Computed values

trigonal MgAs2O6 (P-31m)
functional: DFT (r2SCAN)
frequency of the lowest Γ-point optical mode (negative values denote imaginary frequencies): 200.8 cm⁻¹
average linear thermal expansion coefficient at 300 K: 7.720 ppm/°C
in-plane (⊥ c) coefficient of linear thermal expansion at 300 K: 5.216 ppm/°C
linear thermal expansion coefficient parallel to the c axis at 300 K: 12.73 ppm/°C
mode-averaged Grüneisen parameter at T = 300 K: 1.196
Cp at 300 K: 150.84 J/(mol K)

cubic TiNbMo2 (Fm-3m)
functional: DFT (LDA)
frequency of the lowest Γ-point optical mode (negative values denote imaginary frequencies): 185.5 cm⁻¹
average linear thermal expansion coefficient at 300 K: 6.715 ppm/°C
mode-averaged Grüneisen parameter at T = 300 K: 1.721
Cp at 300 K: 96.64 J/(mol K)
entropy at 298.15 K: 120.60 J/(mol K)

tetragonal CaGaN (P4/nmm)
functional: DFT-PBEsol
frequency of the lowest Γ-point optical mode (negative values denote imaginary frequencies): 103.7 cm⁻¹
average linear thermal expansion coefficient at 300 K: 13.36 ppm/°C
in-plane (⊥ c) coefficient of linear thermal expansion at 300 K: 16.36 ppm/°C
linear thermal expansion coefficient parallel to the c axis at 300 K: 7.378 ppm/°C
mode-averaged Grüneisen parameter at T = 300 K: 1.461
Cp at 300 K: 65.52 J/(mol K)

Na3As-type Na3P
functional: DFT-PBEsol
frequency of the lowest Γ-point optical mode (negative values denote imaginary frequencies): 86.21 cm⁻¹
average linear thermal expansion coefficient at 300 K: 30.91 ppm/°C
in-plane (⊥ c) coefficient of linear thermal expansion at 300 K: 36.31 ppm/°C
linear thermal expansion coefficient parallel to the c axis at 300 K: 20.11 ppm/°C
mode-averaged Grüneisen parameter at T = 300 K: 1.410
Cp at 300 K: 98.60 J/(mol K)

rhombohedral Ba4SiGe (R-3m)
functional: DFT (r2SCAN)
frequency of the lowest Γ-point optical mode (negative values denote imaginary frequencies): 49.06 cm⁻¹
average linear thermal expansion coefficient at 300 K: 17.27 ppm/°C
mode-averaged Grüneisen parameter at T = 300 K: 1.215
Cp at 300 K: 149.70 J/(mol K)
entropy at 298.15 K: 296.52 J/(mol K)

trigonal Sc2O2S (P-3m1)
functional: DFT (r2SCAN)
frequency of the lowest Γ-point optical mode (negative values denote imaginary frequencies): 197.1 cm⁻¹
average linear thermal expansion coefficient at 300 K: 8.719 ppm/°C
in-plane (⊥ c) coefficient of linear thermal expansion at 300 K: 8.198 ppm/°C
linear thermal expansion coefficient parallel to the c axis at 300 K: 9.762 ppm/°C
mode-averaged Grüneisen parameter at T = 300 K: 1.599
Cp at 300 K: 101.25 J/(mol K)

cubic NbRuAs (F-43m)
functional: DFT-PBEsol
frequency of the lowest Γ-point optical mode (negative values denote imaginary frequencies): 202.2 cm⁻¹
mean clamped-ion dielectric constant: 22.28
average linear thermal expansion coefficient at 300 K: 5.812 ppm/°C
mode-averaged Grüneisen parameter at T = 300 K: 1.587
Cp at 300 K: 69.60 J/(mol K)
entropy at 298.15 K: 84.93 J/(mol K)

monoclinic SnHf2SiO8 (C2/m)
functional: DFT-PBEsol
frequency of the lowest Γ-point optical mode (negative values denote imaginary frequencies): 67.65 cm⁻¹
mean clamped-ion dielectric constant: 4.478
average linear thermal expansion coefficient at 300 K: 4.278 ppm/°C
mode-averaged Grüneisen parameter at T = 300 K: 1.022
Cp at 300 K: 220.3 J/(mol K)
entropy at 298.15 K: 205.4 J/(mol K)